Task: estimate the r²SCAN with HSE06's shift result for GeSiTe glass (atomic ratio Ge:Si:Te = 7:40:53) (remark: a learned potential made the glass; this method failed a lab check: Tauc gap, between like materials).
Answer: calculated optical gap E$_{opt}$ from Tauc extrapolation 1.098 eV

Q: What does r²SCAN+U+rVV10 give for FeMnRbCl$_5$ in C2/c, monoclinic?
A: The total magnetic moment per atom is 0.00 μB/atom.

Task: estimate the r²SCAN+rVV10, against HSE06's band edges result for the point defect $\mathrm{Be_{Al}}$ in AlSCl$_7$ in Pc, monoclinic.
Answer: energy separation between the deepest defect level and the nearest band edge 1.51 eV, E$_C$ − E$_D$ 3.03 eV and E$_A$ − E$_V$ of the dopant 1.51 eV

Q: What does r²SCAN give for CaCdF4 in P4/mmm (1 + 1 superlattice)?
A: The atomic volume is 13.2 Å3/atom.

Q: What does HSE give for AuRh$_2$Zr$_2$ in P4/mbm, tetragonal?
A: The calculated energy band gap is 0.00 eV.

Task: estimate the r²SCAN result for the 151Eu Mössbauer resonance in EuRbCs$_2$F$_6$ in P2$_1$/c, monoclinic.
Answer: europium isomer shift referenced to EuF$_3$ 2.3 mm/s

Q: What does r²SCAN+rVV10 give for ThTe in Pm$\bar{3}$m, cubic?
A: The R at λ = 450 nm is 27 %, the R at λ = 550 nm is 37 %, the R at λ = 633 nm is 42 % and the R at λ = 650 nm is 42 %.

Q: What does r²SCAN give for Zn$_4$Pt$_{15}$Mn in P4/mmm, tetragonal?
A: The D(E$_F$) with spin-orbit interaction is 0.87 per eV per atom and the cohesive energy per atom with spin-orbit coupling (SOC) is 4.69 eV/atom.

Q: What does r²SCAN+rVV10 give for AlInP$_2$(100) [P$\bar{4}$m2] [zincblende (110)] with a Ga$_2$AsP(100) [P$\bar{4}$m2] [zincblende (110)] overlayer?
A: The reversible work per unit area to separate the interface into two free surfaces is 2.10 J/m2, the minimum atom–atom separation across the interface is 2.36 angstrom and the interface dipole Δ is 0.00 eV.

Q: What does r²SCAN give for Cs$_3$B$_3$O$_4$(OH)$_4$·2H$_2$O in Cmc2$_1$, orthorhombic?
A: The ΔE$_{hull}$ is 0.0 meV per atom, the cohesive energy is 4.60 eV/atom and the crystallographic density D$_x$ is 3.49 g/cm³.

Q: What does r²SCAN give for NpY$_2$Li$_3$Se$_6$ in C2/m, monoclinic?
A: The total magnetic moment per atom is 0.33 μB/atom.

Task: estimate the MACE-MPA-0+D3(BJ) (machine-learned potential) result for SnZrTiS$_6$ in Cm, monoclinic (+1.6% isotropic strain within the (001) plane).
Answer: lowest zone-center optical phonon frequency (negative if imaginary) -82.72 cm-1